DFT results

bismuth orthoniobate (C2/c) by LC-ωPBE => lowest Γ-point phonon frequency excluding acoustic modes (imaginary reported as negative) 36.87 cm-1
4H-Ge (P63/mmc), -0.8% uniaxial strain along [11-20] by DFT (r2SCAN) => lowest Γ-point phonon frequency excluding acoustic modes (imaginary reported as negative) 51.62 cm-1
Sr2MnN2O8 (C2/m) by MACE-MPA-0 (machine-learned potential) => lowest Γ-point phonon frequency excluding acoustic modes (imaginary reported as negative) 73.65 cm-1
TaNiGa (F-43m), -2% biaxial strain in the (001) plane by DFT-PBEsol => lowest Γ-point phonon frequency excluding acoustic modes (imaginary reported as negative) 194.5 cm-1
ordered Hg₀.₅Zn₀.₅SnAs₂ (I4̄) by PET-OMAD-S (machine-learned potential) => lowest Γ-point phonon frequency excluding acoustic modes (imaginary reported as negative) 34.86 cm-1
Zr₃SSe₅ (P3m1), at 2 gigapascals by rVV10 => lowest Γ-point phonon frequency excluding acoustic modes (imaginary reported as negative) 27.84 cm-1
AlB2-type hafnium diboride, +1.5% [112̄0] uniaxial strain by rev-vdW-DF2 => lowest Γ-point phonon frequency excluding acoustic modes (imaginary reported as negative) 437.4 cm-1
Ca₂SiF₈ (C2/m), keeping the Sr₂SiF₈ lattice by DFT (r2SCAN) => lowest Γ-point phonon frequency excluding acoustic modes (imaginary reported as negative) 93.02 cm-1, ⟨ε_∞⟩ 1.981, orientationally averaged refractive index in the long-wavelength limit 1.408
TaNb2TiN4 (P3m1) by DFT-PBEsol => lowest Γ-point phonon frequency excluding acoustic modes (imaginary reported as negative) 111.8 cm-1, phonon-induced electrical resistivity parallel to the basal plane at 300 K 25.16 μΩ cm, phonon contribution to the c-axis resistivity at 300 K 133.5 μΩ cm, e-ph coupling constant 0.253, mean free path of electrons at 300 K 8.293 nm
ZrRh₂Li (P4/mmm), [110], [001] shear strain component = +2.4% by HSE12 => lowest Γ-point phonon frequency excluding acoustic modes (imaginary reported as negative) 131.9 cm-1
gamma-trisilicon tetranitride, [001], [110] shear strain component = +1.8% by DFT (r2SCAN) => lowest Γ-point phonon frequency excluding acoustic modes (imaginary reported as negative) 316.6 cm-1, ⟨ε_∞⟩ 4.907, orientationally averaged refractive index in the long-wavelength limit 2.215 [measured: unstrained Si3N4 (amorphous): refractive index = 2 (at 1060 nm, 298 K); unstrained Si3N4 (phase not stated): electronic permittivity = 4]
Cs2TeI6 (Fm-3m) by r2SCAN+D3(BJ)-ATM => lowest Γ-point phonon frequency excluding acoustic modes (imaginary reported as negative) 14.04 cm-1, ⟨ε_∞⟩ 5.056, orientationally averaged refractive index in the long-wavelength limit 2.248, birefringence (n_e − n_o) 0.000
ordered W₀.₂₅Mo₀.₇₅Se₂ (P6̄m2), -0.75% [112̄0] uniaxial strain by r2SCAN+D3(BJ) => lowest Γ-point phonon frequency excluding acoustic modes (imaginary reported as negative) 16.74 cm-1
ordered InP₀.₈Sb₀.₂ (I4̄) by PET-OMat-S (machine-learned potential) => lowest Γ-point phonon frequency excluding acoustic modes (imaginary reported as negative) 61.30 cm-1
ordered Sr₀.₅Ca₀.₅O (P3̄m1) by rigid-ion Morse (force field) => lowest Γ-point phonon frequency excluding acoustic modes (imaginary reported as negative) 83.56 cm-1
BaNbRhAs2 (I-4m2) by DFT-PBEsol => lowest Γ-point phonon frequency excluding acoustic modes (imaginary reported as negative) 66.30 cm-1
Tl₃Ga₃SeS₂Te₃ (P1), at 1 gigapascals by PET-OMAD-S+D3(BJ) (machine-learned potential) => lowest Γ-point phonon frequency excluding acoustic modes (imaginary reported as negative) 31.74 cm-1
ordered BaZnSi₀.₅Ge₀.₅ (P6̄m2) by DFT-PBEsol => lowest Γ-point phonon frequency excluding acoustic modes (imaginary reported as negative) 65.36 cm-1, phonon-induced electrical resistivity parallel to the basal plane at 300 K 55.30 μΩ cm, phonon contribution to the c-axis resistivity at 300 K 172.4 μΩ cm, e-ph coupling constant 0.281, mean free path of electrons at 300 K 6.999 nm
CaLa2Cd3 (P4/mmm) by HISS => lowest Γ-point phonon frequency excluding acoustic modes (imaginary reported as negative) 58.13 cm-1
Cs₂NaCaF₆ (Fm3̄m), at 6 gigapascals by PET-MAD-S 1.6 (machine-learned potential) => lowest Γ-point phonon frequency excluding acoustic modes (imaginary reported as negative) 81.10 cm-1
Al₅PBi₂Sb₂ (R3m) by DFT-PBEsol => lowest Γ-point phonon frequency excluding acoustic modes (imaginary reported as negative) 27.51 cm-1
Na₂HfBr₆ (C2/m) by PET-MAD-S 1.6 (machine-learned potential) => lowest Γ-point phonon frequency excluding acoustic modes (imaginary reported as negative) 34.13 cm-1
Hg2PoTe (P4/mmm), +1% uniaxial strain along [110] by PET-MAD-S 1.6 (machine-learned potential) => lowest Γ-point phonon frequency excluding acoustic modes (imaginary reported as negative) 24.94 cm-1
ordered Cd₀.₂Hg₀.₈S₀.₄Se₀.₆ (Imm2) by Stillinger-Weber (force field) => lowest Γ-point phonon frequency excluding acoustic modes (imaginary reported as negative) 39.91 cm-1
TiMoS₂Te₂ (P3m1) by r2SCAN+D3(BJ) => lowest Γ-point phonon frequency excluding acoustic modes (imaginary reported as negative) 24.74 cm-1
MgAu₃B (Pm3̄m) by DFT (LDA) => lowest Γ-point phonon frequency excluding acoustic modes (imaginary reported as negative) -58.82 cm-1
Sc₆CuAuIn₄ (I4/mmm), under biaxial strain of +3% in the (001) plane, other dimensions fixed by DFT-PBEsol => lowest Γ-point phonon frequency excluding acoustic modes (imaginary reported as negative) -34.67 cm-1
Cs₂NaIrCl₆ (Fm3̄m), +1.6% [110] uniaxial strain by DFT (r2SCAN) => lowest Γ-point phonon frequency excluding acoustic modes (imaginary reported as negative) 48.66 cm-1, ⟨ε_∞⟩ 3.059, orientationally averaged refractive index in the long-wavelength limit 1.749
ordered Cd₀.₂₅Zn₀.₇₅Te (P4̄m2), under biaxial strain of -0.8% in the (001) plane by DFT-PBEsol => lowest Γ-point phonon frequency excluding acoustic modes (imaginary reported as negative) 36.08 cm-1
VRu2Zn (P4/mmm) by PET-MAD-S 1.6 (machine-learned potential) => lowest Γ-point phonon frequency excluding acoustic modes (imaginary reported as negative) 124.7 cm-1
GeBi2SeTe3 (R3m), +3.6% biaxial strain in the (11-20) plane by r2SCAN+rVV10 => lowest Γ-point phonon frequency excluding acoustic modes (imaginary reported as negative) 21.79 cm-1
EuMn₂P₂ (P3̄m1) by DFT (r2SCAN) (remark: doubtful) => lowest Γ-point phonon frequency excluding acoustic modes (imaginary reported as negative) 112.0 cm-1